Simulation summary

r2SCAN+rVV10 predicts that C17H14O (space group P-1, No. 2) has a hole eff. mass (6° from ab-plane normal) of 15 m_0, a hole effective mass at 19° from the b axis of 20 m_0 and a hole mass m_h at 21 degrees from [1−10] of 44 m_0.
r2SCAN+rVV10 gives SrHfBr6 (space group C2/m, No. 12) a m_h at 3° to [001] of 3.1 m_0, a hole mass along the b-axis of 3.6 m_0 and a m* of holes at 3° from the normal to (100) of 6.2 m_0.